Calculations on FrCs3H4O4 (space group P1) (P1 order with 45% unlike pairs) with PET-MAD-S 1.6 (machine-learned potential) yield an energy per atom referenced to the P1-ordered phase with 50% unlike pairs of 1.928 meV per atom.